Crystal	Symmetry	System	Functional	Remark	Result
Hg6As3PCl4	P1	-	r²SCAN+D3(BJ)	-	harmonic average of the effective mass of holes over crystal directions 0.295 m₀; Hg3As2Cl2–Hg3P2Cl2 mixing energy (P-1 endmembers as reference) 2.964 meV atom⁻¹
orthorhombic germanium disulphide	-	p-type conduction	HSE06+SOC	The holes are so heavy that they may hop rather than move in bands, which the calculation assumes	thermoelectric power at 900 K and a carrier density of 1e+18 cm⁻³ 852 uV/K; thermoelectric power at 900 K and a carrier density of 1e+19 cm⁻³ 653 uV/K; thermoelectric power at 900 K and a carrier density of 1e+20 cm⁻³ 455 uV/K; thermoelectric power at 900 K and a carrier density of 1e+21 cm⁻³ 256 uV/K
CsMgAlF6	Imma	-	r2SCAN meta-GGA	-	density 3.90 g/cm3; signed distance to the hull of all other phases (positive above) -43 meV atom⁻¹; cohesive energy per atom 5.01 eV per atom
RaY2F8	C2/m	-	r2SCAN meta-GGA	-	E_hull 0.0 meV atom⁻¹; cohesive energy per atom 5.93 eV per atom; density 5.81 g/cm3; heat of formation with spin-orbit effects included -4.409 eV per atom
Au4Cu4Ge	I4/mmm	In incorporated on the Au sublattice, substitution level 1/12	optB88-vdW	-	DOS near EF (about ±0.4 eV) 0.310 states/eV per atom
La2ZrPt3Ge4	P-4m2	-	r2SCAN meta-GGA	-	interband part of Im ε(ω) at a photon energy of 0.5 eV 38; interband part of Im ε(ω) at a photon energy of 0.75 eV 26; interband part of Im ε(ω) at a photon energy of 1 eV 25; interband part of Im ε(ω) at a photon energy of 1.25 eV 22; interband part of Im ε(ω) at a photon energy of 1.5 eV 20; interband part of Im ε(ω) at a photon energy of 2 eV 19
CaRhPt2B	P4/mmm	-	r2SCAN meta-GGA	-	average Ca Bader charge 1.39 e; average Rh Bader charge -0.30 e; average Pt Bader charge -0.62 e; average B Bader charge 0.14 e
hexagonal antiperovskite Ba3SbN	-	O incorporated on the Sb sublattice, at the chemical potential limit most favorable to the defect	r²SCAN+rVV10 with HSE06 band edges	further charges may be stable	charge-state +1 formation energy (EF at the VB maximum) 1.37 eV; charge-state 0 formation energy (EF at the VB maximum) 2.04 eV